Laboratory data

Researchers measured Ca5(PO4)3Cl (apatite, P63/m, Z = 2, single crystal) and found that its volume of the unit cell is 543 Å³.